Calculated properties

* InO₄Ru in P2/c, No. 13, double counting: fixed, bands: r2scan, kelvin: 600: r2SCAN+DMFT at 600 K with a fixed double counting, paramagnetic DMFT spectral gap in the paramagnetic state 0.0 eV, DMFT persistent local moment 1.76 μB, DMFT local moment μ_loc (instantaneous) 2.26 μB
* Co₅In₁₁Ni₂ in P1, No. 1, double counting: fixed, bands: pbesol, kelvin: 600: PBEsol+DMFT at 600 K with a fixed double counting, paramagnetic DMFT spectral gap in the paramagnetic state 0.0 eV, DMFT mass enhancement 1.77, Sommerfeld coefficient γ per formula unit from DMFT 79.9 mJ/(mol K²), max. long-lived local moment mz (DMFT, PM phase) 0.72 μB, largest instantaneous local magnetic moment along one axis from DMFT 1.52 μB
* N₂TiV in R3̄m, No. 166: PBEsol+DMFT at 600 K with a fixed double counting, paramagnetic DMFT spectral gap in the paramagnetic state 0.0 eV, DMFT mass enhancement 1.63, Sommerfeld coefficient γ per formula unit from DMFT 8.6 mJ/(mol K²), largest instantaneous local magnetic moment along one axis from DMFT 1.87 μB, max. long-lived local moment mz (DMFT, PM phase) 0.60 μB
* Fe₄Ni₅ in I4/mmm, No. 139, double counting: fixed, bands: pbesol, kelvin: 600: PBEsol+DMFT at 600 K with a fixed double counting, paramagnetic DMFT spectral gap in the paramagnetic state 0.0 eV, max. long-lived local moment mz (DMFT, PM phase) 2.26 μB, largest instantaneous local magnetic moment along one axis from DMFT 2.60 μB